antimony trisulfide (100)/indium phosphide (100) interface by r²SCAN+rVV10 -> interface dipole -0.30 eV